At the rev-vdW-DF2 level, monoclinic ZrTe3 (P21/m, #11) shows a unit-cell volume of 232.9 Å³, a number of atoms in the cell of 8 and a volume per atom of 29.11 Å³.